{"formula": "KAmHP3O10", "sg": "P-1, triclinic", "xc": "DFT-r2SCAN", "EFG V_zz (K) [×10²¹ V/m²]": -2.10, "asymmetry parameter η of the K EFG tensor": 0.89, "magnitude of e²qQ/h at the K site [MHz]": 3.06, "max. NQR freq. (K) [MHz]": 1.72, "EFG V_zz (H) [×10²¹ V/m²]": 2.32, "asymmetry parameter η of the H EFG tensor": 0.14}
{"formula": "ordered Sr0.75Ca0.25I2", "sg": "R-3m, rhombohedral", "xc": "r2SCAN + SOC", "r2SCAN gap with SOC [eV]": 3.71}
{"formula": "MgLaSn", "sg": "P63/mmc, hexagonal", "xc": "DFT-HSE06", "calculated energy band gap [eV]": 0.00}
{"formula": "hexagonal YCuO2 (10-10) on SiO2 (110) (I-42d)", "xc": "r2SCAN+rVV10 with HSE06 band edges", "VBO (YCuO2 relative to SiO2) [eV]": 2.92, "CBO (YCuO2 relative to SiO2) [eV]": -0.98}